compound & symmetry & case & theory & remark & result & observed \\
\hline
PbFCl-type CaHCl & P4/nmm & - & r2SCAN meta-GGA & - & r.m.s. amplitude of thermal vibration of Ca along the c-axis at T = 298 K 0.119 Å; rms displacement of Ca perpendicular to c at 298 K 0.090 Å; r.m.s. amplitude of thermal vibration of H along the c-axis at T = 298 K 0.156 Å; rms displacement of H perpendicular to c at 298 K 0.148 Å; r.m.s. amplitude of thermal vibration of Cl along the c-axis at T = 298 K 0.115 Å; rms displacement of Cl perpendicular to c at 298 K 0.104 Å & - \\
ZnIn$_{5}$S$_{8}$ & F$\bar{4}$3m, No. 216 & - & G0W0@r2SCAN & - & band narrowing at E$_{F}$ from r2SCAN to G0W0 -8 %; occupied band width W$_{occ}$ (G0W0 starting from r²SCAN) 1.47 eV; G0W0 quasiparticle weight at the Fermi level (r2SCAN starting point) 0.683 & - \\
C$_{4}$N$_{4}$Te & P2$_{1}$2$_{1}$2$_{1}$, No. 19 & - & r2SCAN+rVV10 & - & density 2.71 g cm⁻³; energy above the convex hull of competing phases 544 meV atom⁻¹; cohesive energy (E$_{coh}$) 5.31 eV/atom & - \\
Ba$_{4}$AgAuO$_{6}$ & Cmcm, No. 63 & oxygen monovacancy ($\mathrm{V_{O}}$), site 8f at 0 0.27 0.61 & HSE06 hybrid DFT & further charges may be stable & (+/0) charge transition level above the VBM 0.95 eV; donor ionization energy (+/0) 2.11 eV & - \\
Er$_{3}$B$_{5}$O$_{12}$ & Pmna, No. 53 & - & r2SCAN shifted to the HSE06 gap & 4f levels left out & direct absorption onset at α = 1 μm⁻¹ 7.49 eV; calculated absorption edge offset above E$_{g}$ 0.37 eV; direct absorption onset at α = 10 μm⁻¹ 8.02 eV; α$_{dir}$(589 nm) 0.00 per μm; maximum theoretical PV efficiency for a 0.5-micrometer-thick absorber (direct absorption only) 0.0 % & - \\
Au$_{4}$Al$_{3}$ & Immm, No. 71 & on the lattice of Pd4Al3 & PET-OMat-S (machine-learned potential) & without LO-TO splitting & maximum zone-center phonon frequency (no LO-TO splitting) 356 cm-1 & - \\
Ca$_{2}$CdN$_{2}$ & I4/mmm, No. 139 & - & r2SCAN meta-GGA & - & density 4.28 g cm⁻³; energy above the convex hull of competing phases 4 meV atom⁻¹; cohesive energy (E$_{coh}$) 3.65 eV/atom & - \\
RbInS$_{2}$ & R$\bar{3}$m, No. 166 & - & AM05 & - & lowest zone-center optical phonon frequency (negative if imaginary) 69.24 cm-1 & - \\
Ga$_{4}$AlPSb$_{4}$ & R3m, No. 160 & - & GGA-PBEsol & - & Debye temperature Θ$_{D}$ from the average sound velocity 275.0 K & - \\
SnSi$_{5}$CGe$_{5}$ & Cm, No. 8 & neutral silicon monovacancy ($\mathrm{V_{Si}}$) (site 4 of 5), 36-atom cell & HSE06 hybrid DFT & - & near-Fermi-level density of states (DOS, window half-width ≈ 0.4 eV) 0.155 states/eV per atom & - \\
La$_{3}$NiAl$_{2}$O$_{9}$ & P321, No. 150 & - & r2SCAN+U & metallic, and in good metals electrons carry most of the heat & speed of sound (longitudinal) 6.91 km/s; S-wave velocity V$_{S}$ 3.82 km/s; average sound velocity 4.26 km/s; characteristic Debye temperature Θ 569 K; minimum phonon thermal conductivity 1.6 W/(m·K) & - \\
Ta$_{3}$Nb$_{3}$Sn$_{2}$ & R32, No. 155 & spin-orbit: if heavy & Eliashberg theory (on r2SCAN's linear response, with PBEsol's spin-orbit correction) & - & T$_{c}$ from the isotropic Eliashberg equations using r2SCAN with any SOC correction applied 21.6 K; T$_{c}$ (anisotropic Eliashberg, r2SCAN, any SOC correction included) 21.8 K; λ$_{ep}$ 2.05; electron-phonon-coupling-weighted log-average phonon energy 11.5 meV; Sommerfeld constant from r2SCAN with any spin-orbit coupling correction included 88.52 mJ/(mol K²); intrinsic London penetration depth from r²SCAN, with any correction for spin-orbit coupling 102 nm & - \\
Ta & Im-3m & - & r2SCAN meta-GGA & - & bulk modulus 204 GPa & bulk modulus 194.2 GPa (shock wave) \\
FeBe$_{5}$ & F$\bar{4}$3m, No. 216 & - & r2SCAN meta-GGA & metallic, and in good metals electrons carry most of the heat & K/G 1.00; speed of sound (longitudinal) 9.45 km/s; S-wave velocity V$_{S}$ 6.18 km/s; average sound velocity 6.78 km/s; characteristic Debye temperature Θ 991 K; minimum phonon thermal conductivity 2.9 W/(m·K) & - \\
Zr$_{3}$Pt$_{4}$As$_{4}$ & I$\bar{4}$2m, No. 121 & - & r2SCAN meta-GGA & - & calculated E$_{g}$ (direct) 0.590 eV & - \\
orthorhombic Cu$_{2}$SnTe$_{3}$(010) on tetragonal BaHfN$_{2}$(001) & - & - & r2SCAN+rVV10 & - & shortest nearest-neighbor distance across the interface 2.09 Å; dipole potential step across the interface 2.80 eV & - \\
Ca5InAl5 & P-6m2 & - & r2SCAN meta-GGA & - & interband part of Im ε(ω) at a photon energy of 0.5 eV 65; interband part of Im ε(ω) at a photon energy of 0.75 eV 44; interband part of Im ε(ω) at a photon energy of 1 eV 37; interband part of Im ε(ω) at a photon energy of 1.25 eV 27; interband part of Im ε(ω) at a photon energy of 1.5 eV 22; interband part of Im ε(ω) at a photon energy of 2 eV 17 & - \\
Sc$_{6}$Ru$_{7}$Ga$_{16}$ & Fm$\bar{3}$m, No. 225 & - & r2SCAN meta-GGA & - & pressure dependence ∂ν$_{i}$/∂P of the highest-frequency vibration 3.3 cm-1/GPa; mode Grüneisen parameter γ(ω$_{max}$) 1.60; lowest mode Grüneisen constant from 50 cm-1 upwards 1.0; elastic bulk modulus 133 GPa & - \\
Ti$_{8}$C$_{3}$N & P6$_{3}$mc, No. 186 & - & r2SCAN meta-GGA & - & mean net atomic charge of Ti from Bader analysis 1.08 e; mean net atomic charge of C from Bader analysis -2.19 e; mean net atomic charge of N from Bader analysis -2.06 e & - \\
Y$_{2}$CuInO$_{5}$ & P3m1, No. 156 & - & r2SCAN+rVV10 & - & V/N 13.6 Å³/atom & - \\
Co6Li2CdSi3 & Cmmm & on the lattice of Co6Zn2CdSi3 & PBEsol+DMFT & - & largest screened d-shell local moment in the paramagnetic phase 0.205 μB; instantaneous d-shell moment (maximum over sites) 1.337 μB; quasiparticle mass renormalization 1.512 & - \\
InAlTe$_{3}$ & Cc, No. 9 & - & r2SCAN meta-GGA & - & clamped-ion permittivity ε$_{∞}$ computed with the r2SCAN functional 7.95 & - \\
Cu$_{2}$PS$_{4}$ & I$\bar{4}$2m, No. 121 & - & PET-OMat-S (machine-learned potential) & - & VRH shear modulus G 15.69 GPa; Hill-averaged Young's modulus 42.08 GPa; elastic modulus C$_{11}$ 56.95 GPa; elastic modulus C$_{12}$ 27.99 GPa; elastic modulus C$_{13}$ 46.18 GPa; elastic modulus C$_{33}$ 66.27 GPa & - \\
perovskite YGaO$_{3}$ & Pnma, No. 62 & cadmium on the yttrium site ($\mathrm{Cd_{Y}}$), 1 in 8 & DD-RSH-CAM & - & calculated widest DOS gap near the Fermi level E$_{F}$ 3.944 eV; calculated energy gap between occupied and unoccupied states 2.026 eV; cell spin magnetic moment 1 μB; largest atomic spin magnetic moment 0.450 μB & - \\